DFT results

| compound | symmetry | case | theory | remark | result |
|---|---|---|---|---|---|
| wurtzite GaN | P63mc | As on N's site next to C on Ga's site | HSE06 hybrid DFT | As_N–C_Ga(+5) may not be converged; As_N–C_Ga can rearrange into a lower defect | transition level (+3/+5) above E<sub>v</sub> 0.18 eV; transition level (+3/+5) below E<sub>c</sub> 3.01 eV |
| CuFeNi<sub>2</sub> | #166 | - | r2SCAN with spin–orbit coupling | - | local orbital moment on Ni for spin quantisation along the c axis 0.048 μB; orbital magnetic moment of nickel with spins along the a axis 0.045 μB |
| Ba<sub>2</sub>LaSe<sub>6</sub>Ta | #148 | - | HSE06 hybrid DFT | - | ΔH<sub>f</sub> -1.72 eV atom⁻¹ |
| La9In2Ga | P4/mmm | - | r2SCAN meta-GGA | - | average volume per atom 31.9 A^3/atom |
| Cl<sub>6</sub>MgV | #148 | with the lattice vectors of MgCrCl<sub>6</sub> | r2SCAN+SOC | - | density of states N(E) averaged over approximately E<sub>F</sub> ± 0.2 eV 0.526 states/eV per atom; largest local magnetic moment (spin contribution) 1.162 μB; max. abs. orbital moment on a single atom 0.079 μB |
| Pd2Ge | P4/nmm | - | r2SCAN meta-GGA | - | B<sub>0</sub> 160 GPa |
| BaF<sub>3</sub>O<sub>2</sub> | #2 | - | r2SCAN+rVV10 and HSE06 | - | electronic part of the relative permittivity (ε<sub>el</sub>) 2.64; ε<sub>ion</sub> 5.48; refractive index n 1.62; optical anisotropy Δn 0.461; sub-bandgap reflectance 0.057; α<sub>e</sub> 8.42 Å³ per formula unit |
| N<sub>2</sub>O<sub>7</sub>Pt | #147 | - | r2SCAN+rVV10 | - | theoretical density 4.70 g cm⁻³; decomposition energy (negative if stable) 55 meV/atom; cohesive energy 3.86 eV atom⁻¹ |
| RhPdZnSn | F-43m | - | r2SCAN meta-GGA | - | partial DOS of Rh 4d states at E<sub>F</sub> per eV and Rh atom 0.82; partial DOS of Pd 4d states at E<sub>F</sub> per eV and Pd atom 0.31; partial DOS of Zn 3d states at E<sub>F</sub> per eV and Zn atom 0.008; partial DOS of Sn 5s states at E<sub>F</sub> per eV and Sn atom 0.065; partial DOS of Sn 5p states at E<sub>F</sub> per eV and Sn atom 0.50 |
| Bi<sub>2</sub>CaO<sub>6</sub>Ti | #146 | - | r2SCAN meta-GGA | signs depend on the cell's orientation | nonlinear optical coefficient d<sub>33</sub> 10.3 pm/V; nonlinear optical coefficient d<sub>31</sub> 6.09 pm/V; nonlinear optical coefficient d<sub>22</sub> -4.14 pm/V; nonlinear optical coefficient d<sub>11</sub> 3.29 pm/V |
| O-terminated diamond (111)–PdGa interface | - | - | r2SCAN meta-GGA | - | interface energy E<sub>int</sub> -2.84 J m⁻² |
| Ba<sub>3</sub>O<sub>6</sub>Sc<sub>2</sub> | #139 | temperature: 600 K | r2SCAN meta-GGA | - | cubic force at classical thermal amplitudes (% of harmonic) 21; percent of heat-carrying phonon scattering due to four-phonon processes 17; 100 × κ<sub>C</sub>/(κ<sub>P</sub> + κ<sub>C</sub>) 20 |
| scheelite-type CaO<sub>4</sub>Se | - | - | r2SCAN meta-GGA | - | average volume per atom 12.5 A^3/atom |
| Al<sub>9</sub>Co<sub>3</sub>Y<sub>2</sub> | #63 | - | r2SCAN meta-GGA | - | C<sub>abs</sub>/V of a small sphere in water (400–700 nm) 9.3 μm²/μm³; C<sub>abs</sub>/V of a small sphere in water (700–1350 nm) 3.7 μm²/μm³ |
| As<sub>4</sub>BeGe<sub>2</sub>Zn | #82 | interstitial hydrogen atom (H<sub>i</sub>), at the chemical potential limit most favorable to the defect | r2SCAN with HSE06 band edges | - | defect formation energy at the valence band maximum (q = +1) 1.35 eV; defect formation energy at the valence band maximum (q = -1) 3.03 eV |
| As<sub>2</sub>BaGa<sub>2</sub>Si<sub>2</sub> | #166 | - | r2SCAN+rVV10 | - | ΔH<sub>f</sub> -0.51 eV atom⁻¹ |
| Al<sub>2</sub>CoNi | #123 | with the lattice vectors of CoNiZn<sub>2</sub> | HSE06 hybrid DFT | - | density of states N(E) averaged over approximately E<sub>F</sub> ± 0.2 eV 0.231 states/eV per atom; avg. Fermi velocity v<sub>F</sub> 7.794 10⁵ m/s |
| Fe<sub>4</sub>TiZn | #216 | - | DFT (PBEsol) | doubtful | ΔH<sub>f</sub> -0.19 eV atom⁻¹ |
| BN<sub>3</sub>Sr<sub>3</sub> | #123 | - | r2SCAN meta-GGA | - | hull distance 0.0 meV/atom; cohesive energy 4.82 eV atom⁻¹; theoretical density 4.27 g cm⁻³ |
| Br<sub>2</sub>CoF<sub>2</sub>Ni | #6 | - | HISS | - | magnetic moment per atom 0.83 μ_B/atom |
| ErCuS2 | Pnma | - | r2SCAN meta-GGA | without LO-TO splitting | highest optical phonon frequency at Γ 370 cm⁻¹ |
| InLaO<sub>3</sub> | #194 | - | DFT (PBEsol) | without LO-TO splitting | highest optical phonon frequency at Γ 619 cm⁻¹ |
| AlGaN<sub>2</sub> (000-1)–ErSi interface | - | - | r2SCAN with HSE06 band edges | this method failed its lab check; 4f levels left out | Φ<sub>Bn</sub> 1.99 eV; Φ<sub>Bp</sub> 2.19 eV |
| TaSb | P213 | - | HSE06 hybrid DFT | - | polycrystalline Poisson's ratio ν (Hill average) 0.304; polycrystalline longitudinal sound velocity 4.508 km/s; aggregate shear-wave velocity V<sub>S</sub> 2.393 km/s; θ<sub>D</sub> from elastic constants 295.0 K |